DFT results

compound; case; functional; calculated smallest direct gap [eV]; energy relative to the unstrained cell [meV/atom]; mean in-plane stress, positive in tension [GPa]
L21 NbFe2Al; under biaxial strain of +2% in the (110) plane, other dimensions fixed; LC-ωPBE; 5.524; 18.67; 12.49